Simulation summary

Formula & Space group & experimental value & Functional & Remark & Result \\
\hline
orthorhombic AcCdInO$_{4}$ & #62 & - & r2SCAN & - & theoretical minimum direct energy gap 1.73 eV \\
rhombohedral lanthanum(III) telluride & #167 & La2Te3 (I-43d): band gap = 1.4 eV & HSE06 & - & theoretical minimum direct energy gap 1.52 eV \\
monoclinic samarium tantalate & #14 & SmTaO4 (C2/c): optical gap = 3.68 eV (diffuse reflectance) & HSE06 & 4f levels left out & theoretical minimum direct energy gap 5.44 eV \\
rhombohedral Li$_{8}$ZrO$_{6}$ & #148 & - & HSE06 & - & theoretical minimum direct energy gap 6.89 eV \\
tetragonal holmium oxybromide & #129 & - & PBE & 4f levels left out & theoretical minimum direct energy gap 4.53 eV \\
rhombohedral potassium cyanate & #160 & - & r2SCAN & - & theoretical minimum direct energy gap 5.11 eV \\
tetragonal ordered K$_{1.6}$Na$_{0.4}$S & #87 & - & HSE06 & - & theoretical minimum direct energy gap 3.33 eV \\
orthorhombic LiVF$_{3}$ & #70 & - & HSE06 & - & theoretical minimum direct energy gap 4.22 eV \\
As2Se2S & Cc & - & HSE06+D3 & - & theoretical minimum direct energy gap 1.45 eV; mass per unit volume 4.65 g/cm^3 \\
tetragonal AgSrTeF & #129 & - & HSE06 & - & theoretical minimum direct energy gap 2.29 eV \\
monoclinic boron trioxide & #9 & - & HSE06 & - & theoretical minimum direct energy gap 9.78 eV \\
trigonal Na$_{2}$NiC$_{2}$ & #164 & - & HSE06 & - & theoretical minimum direct energy gap 0.51 eV \\
CdBeBr4 & P-42c & - & HSE06 & - & theoretical minimum direct energy gap 4.38 eV; mass per unit volume 3.83 g/cm^3; ΔE vs. competing phases 19 meV per atom \\
orthorhombic potassium aurate & #64 & KAuO2 (Pmmm): density = 7.06 g/cm³ (X-ray powder diffraction) & r2SCANh & - & theoretical minimum direct energy gap 3.07 eV; mass per unit volume 6.81 g/cm^3 \\
Cs5MnO4 & P-1 & - & r2SCAN & - & theoretical minimum direct energy gap 0.73 eV \\
monoclinic diiodine pentoxide & #5 & - & HSE06 & - & theoretical minimum direct energy gap 4.24 eV \\